DFT results

Tc₃SnCu₃CaO₁₂ (space group R3̄, No. 148) by r²SCAN+U, by a search for non-collinear orders → net moment μ_net with unconstrained spin directions 1.85 μB per formula unit
IrMn₃ (space group P6₃/mmc, No. 194) by r²SCAN, by a search for non-collinear orders → net moment μ_net with unconstrained spin directions 0.00 μB per formula unit
Mn₂MgLiGe₂ (space group P4mm, No. 99) by r²SCAN, by a search for non-collinear orders → net moment μ_net with unconstrained spin directions 3.66 μB per formula unit
angelellite (Fe₄O₁₁As₂) by r²SCAN+U, by a search for non-collinear orders → net moment μ_net with unconstrained spin directions 0.00 μB per formula unit